First-principles data

1. KTlCaBr6 in P-31c, No. 163: r2SCAN+rVV10 avg. Bader charge (K) 0.86 e, avg. Bader charge (Tl) 1.18 e, avg. Bader charge (Ca) 1.56 e, avg. Bader charge (Br) -0.60 e
2. ordered Sr0.5Ca0.5As in P-62m, No. 189: r2SCAN+rVV10 avg. Bader charge (Sr) 1.39 e, avg. Bader charge (Ca) 1.44 e, avg. Bader charge (As) -1.41 e
3. GdPd3As2 in C2/m, No. 12: DFT (r2SCAN) avg. Bader charge (Gd) 1.70 e, avg. Bader charge (Pd) -0.30 e, avg. Bader charge (As) -0.40 e
4. ScPd2Bi in Fm-3m, No. 225: DFT (r2SCAN) avg. Bader charge (Sc) 1.61 e, avg. Bader charge (Pd) -0.80 e, avg. Bader charge (Bi) -0.02 e
5. Np2Au3Al4Si2 in Cmmm, No. 65: DFT (r2SCAN) avg. Bader charge (Np) 1.49 e, avg. Bader charge (Au) -3.05 e, avg. Bader charge (Al) 1.82 e, avg. Bader charge (Si) -0.54 e
6. TiRhIn in P4/mmm, No. 123: DFT (r2SCAN) avg. Bader charge (Ti) 1.28 e, avg. Bader charge (Rh) -1.14 e, avg. Bader charge (In) -0.15 e
7. C18H18ClFeN in P-1, No. 2: r2SCAN+rVV10 avg. Bader charge (N) -1.25 e, avg. Bader charge (H) 0.06 e, avg. Bader charge (Fe) 0.83 e, avg. Bader charge (C) -0.02 e, avg. Bader charge (Cl) -0.28 e
8. CoB2O4 (cobalt metaborate) in C2/c, No. 15: r2SCAN+U avg. Bader charge (Co) 1.45 e, avg. Bader charge (B) 2.43 e, avg. Bader charge (O) -1.58 e
9. Sc2IrSi2 in C2/m: DFT (r2SCAN) avg. Bader charge (Sc) 1.55 e, avg. Bader charge (Ir) -2.09 e, avg. Bader charge (Si) -0.51 e
10. CaGa2VO6 in C2/c: r2SCAN+U avg. Bader charge (Ca) 1.64 e, avg. Bader charge (Ga) 1.98 e, avg. Bader charge (V) 2.12 e, avg. Bader charge (O) -1.29 e
11. NbFe6Ge6 in P6/mmm, No. 191: DFT (r2SCAN) avg. Bader charge (Nb) 1.06 e, avg. Bader charge (Fe) 0.16 e, avg. Bader charge (Ge) -0.34 e
12. BaTeF in C2/m, No. 12: r2SCAN+rVV10 avg. Bader charge (Ba) 1.56 e, avg. Bader charge (Te) -0.70 e, avg. Bader charge (F) -0.87 e
13. Ba2Al2S5 in C2/c, No. 15: r2SCAN+rVV10 avg. Bader charge (Ba) 1.53 e, avg. Bader charge (Al) 2.35 e, avg. Bader charge (S) -1.55 e
14. Y7Cu3 in P63mc, No. 186: DFT (r2SCAN) avg. Bader charge (Y) 1.01 e, avg. Bader charge (Cu) -2.35 e
15. V4W3Ru2 in P-3m1, No. 164: DFT (r2SCAN) avg. Bader charge (V) 0.94 e, avg. Bader charge (W) -0.45 e, avg. Bader charge (Ru) -1.20 e
16. Ti10CrBi4Sb in I422, No. 97: DFT (r2SCAN) avg. Bader charge (Ti) 0.91 e, avg. Bader charge (Cr) -1.00 e, avg. Bader charge (Bi) -1.57 e, avg. Bader charge (Sb) -1.80 e
17. Ca2Ni3SnGe in Pmma, No. 51: DFT (r2SCAN) avg. Bader charge (Ca) 1.36 e, avg. Bader charge (Ni) -0.46 e, avg. Bader charge (Sn) -0.36 e, avg. Bader charge (Ge) -0.99 e
18. C4H4Ag2O4S in P21/c, No. 14: r2SCAN+rVV10 avg. Bader charge (Ag) 0.62 e, avg. Bader charge (H) 0.11 e, avg. Bader charge (C) 0.80 e, avg. Bader charge (O) -1.24 e, avg. Bader charge (S) 0.07 e
19. Y2FeNi9 in Cmmm: DFT (r2SCAN) avg. Bader charge (Y) 1.73 e, avg. Bader charge (Fe) 0.16 e, avg. Bader charge (Ni) -0.40 e
20. Ba2YScS5 in Cmc21, No. 36: r2SCAN+rVV10 avg. Bader charge (Ba) 1.48 e, avg. Bader charge (Y) 2.02 e, avg. Bader charge (Sc) 1.85 e, avg. Bader charge (S) -1.36 e
21. Li2LaPuO2Se2 in P4mm, No. 99: DFT (r2SCAN) avg. Bader charge (Li) 0.87 e, avg. Bader charge (La) 2.05 e, avg. Bader charge (Pu) 2.02 e, avg. Bader charge (O) -1.34 e, avg. Bader charge (Se) -1.57 e
22. Pd3P in Pnma: DFT (r2SCAN) avg. Bader charge (Pd) -0.02 e, avg. Bader charge (P) 0.06 e
23. Ag2HgSnTeSe3 in Cm, No. 8: r2SCAN+rVV10 avg. Bader charge (Ag) 0.28 e, avg. Bader charge (Hg) 0.36 e, avg. Bader charge (Sn) 1.15 e, avg. Bader charge (Te) -0.27 e, avg. Bader charge (Se) -0.60 e
24. BaNiAuSn2 in P4/nmm, No. 129: DFT (r2SCAN) avg. Bader charge (Ba) 1.25 e, avg. Bader charge (Ni) -0.55 e, avg. Bader charge (Au) -0.81 e, avg. Bader charge (Sn) 0.05 e